First-principles data

At the r²SCAN level, AlO6Sr2Ta in C2/m, No. 12 (remark: doubtful) shows a volume of the unit cell (Z = 2) of 236.8 Å³.

At the PBEsol level, PdPt6Si2 in P-62m, No. 189 shows a volume of the unit cell (9 atoms) of 134.5 Å³.

According to r2SCAN+rVV10, CsS2Tm in P63/mmc, No. 194 has a volume of the unit cell of 221.1 Å³ and a number of atoms in the cell of 8.

According to PBEsol, Mo3NbW in Fmm2, No. 42 has a volume of the unit cell of 315.7 Å³ and a number of formula units Z of 4.

According to HISS, AuDyPd4 in F-43m, No. 216 (remark: doubtful: the cell isn't fully relaxed) has a volume of the unit cell of 428.3 Å³ and a number of atoms in the cell of 24.

According to r²SCAN, In2O5Ru in P-3m1, No. 164 has a volume of the unit cell (8 atoms) of 101.4 Å³.

According to r2SCAN+rVV10, K7NaSe3 in P63mc, No. 186 has a volume of the unit cell (22 atoms) of 787.2 Å³.

At the SevenNet-0 (machine-learned potential) level, O4TaY in P21, No. 4 shows a volume of the unit cell of 147.0 Å³ and a number of atoms in the cell of 12.